Computed values

ThC (Cmcm), (011) surface plane by DFT-r2SCAN => surface formation energy 0.9 J/m²
Ba2Sc2O5 (Pbam), (010) surface by DFT-r2SCAN => surface formation energy 0.8 J/m²